Simulation summary

* cubic Fr2RbCrF6 (space group #225): r2SCAN+U dNN(Cr–F) 1.92 angstrom, dNN(Rb–F) 2.71 angstrom, dNN(Fr–F) 3.30 angstrom
* monoclinic Sr6Au2N (space group #14): r2SCAN meta-GGA dNN(Sr–N) 2.57 angstrom, dNN(Sr–Au) 3.15 angstrom
* triclinic C12H11Cl2HgNOS (space group #2): r2SCAN+rVV10 dNN(H–C) 1.08 angstrom, dNN(N–O) 1.30 angstrom, dNN(N–C) 1.35 angstrom, C–C nearest-neighbor distance 1.38 angstrom, dNN(C–S) 1.74 angstrom, dNN(Hg–Cl) 2.32 angstrom
* C2H7FeO8P (space group P21/c): r2SCAN+U+rVV10 dNN(H–O) 0.98 angstrom, dNN(H–C) 1.09 angstrom, dNN(C–O) 1.25 angstrom, dNN(P–O) 1.49 angstrom, dNN(Fe–O) 2.07 angstrom
* Ag3Zn2Ga2 (space group C2/m): r2SCAN meta-GGA dNN(Ag–Ga) 2.68 angstrom, Zn–Zn nearest-neighbor distance 2.72 angstrom
* tetragonal La2HgO2S2 (space group #137): r2SCAN meta-GGA dNN(La–O) 2.36 angstrom, dNN(Hg–S) 2.60 angstrom
* CsPuSeS (space group R3m): r2SCAN+rVV10 dNN(Pu–S) 2.83 angstrom, dNN(Pu–Se) 2.94 angstrom, dNN(Cs–Se) 3.54 angstrom
* hexagonal PtAl6Si2 (space group #189): r2SCAN meta-GGA dNN(Al–Si) 2.50 angstrom, dNN(Pt–Al) 2.56 angstrom
* Mg14FeVO16 (space group P4/mmm): r2SCAN+U dNN(Mg–O) 2.07 angstrom, dNN(Fe–O) 2.11 angstrom, dNN(V–O) 2.11 angstrom
* trigonal LaMg2As2 (space group #164): r2SCAN meta-GGA dNN(Mg–As) 2.64 angstrom, dNN(La–As) 3.16 angstrom
* tetragonal Sr2Zn3In4Al (space group #115): r2SCAN meta-GGA dNN(Zn–In) 2.65 angstrom, dNN(In–Al) 2.77 angstrom, dNN(Sr–Zn) 3.44 angstrom
* orthorhombic BaSr5Au6 (space group #65): r2SCAN meta-GGA dNN(Sr–Au) 3.26 angstrom, dNN(Ba–Au) 3.37 angstrom